crystal & space group & method & DOS at the Fermi level [per eV per atom] \\
\hline
FeHf$_4$Si & P4/mcc & r²SCAN & 0.56 \\
AgPt$_5$Y$_6$ & Immm & r²SCAN & 0.58 \\